DFT results

BaF$_{12}$Sb$_2$ in #2; r²SCAN and r²SCAN+rVV10; static dielectric constant κ: 6
Ag$_4$Mo$_5$O$_{17}$ in #2; r2SCAN; ⟨q$_{Bader}$⟩(Ag): 0.81 e; ⟨q$_{Bader}$⟩(Mo): 2.76 e; ⟨q$_{Bader}$⟩(O): -1.00 e
AcNiO$_6$Rh in #149; r²SCAN+U; m$_h$* (ab plane): 5.6 m_0
Ag$_2$AlGaLa in #129; r2SCAN; bulk resistivity times mean free path along the axis where the product is largest: 20.2 ×10⁻¹⁶ Ω m²